At the HSE06+BSE level, tetragonal ZrSiO4 (zirconium(IV) silicate) [I-4] (lattice parameters set to TiSiO4 values) shows an E_B of the lowest-lying direct exciton of 1.613 eV, a lowest dipole-allowed exciton energy of 5.053 eV and a real part of the complex refractive index at 589 nm with excitonic effects of 1.660. When unstrained ZrSiO4 (zircon, I41/amd) is measured, the refractive index is 1.92 (at 589 nm, 298 K).